DFT results

| crystal | symmetry | functional | remark | magnetic moment [μB per atom] |
|---|---|---|---|---|
| K2Cr2GeSe6 | C2/m, monoclinic | r2SCAN+rVV10 | - | 0.0 |
| SiB2O5 | Ama2, orthorhombic | r2SCAN+rVV10 | - | 0.0 |
| LiAg2VO4 | P-1, triclinic | r2SCAN | - | 0.0 |
| La9Sn3N2 | P-3m1, trigonal | r2SCAN | - | 0.2 |
| Mg8PdAl15O32 | R-3m, rhombohedral | r2SCAN | the magnetic order is undecided | 0.0 |
| orthorhombic YInO3 | - | r2SCAN | - | 0.0 |
| NiAuS2 | R-3m | r2SCAN | - | 0.0 |
| FeNi5Ga2 | I4/mmm, tetragonal | r2SCAN | - | 0.5 |
| CsCl-type LaZn | Pm-3m, cubic | r2SCAN+rVV10 | - | 0.0 |
| Bi2Ti2O7 | P21, monoclinic | r2SCAN | - | 0.0 |
| FeBSi | C2/m, monoclinic | BEEF-vdW | - | 0.2 |
| Ni2Pd3Cu | P4mm, tetragonal | r2SCAN | the magnetic order is undecided | 0.0 |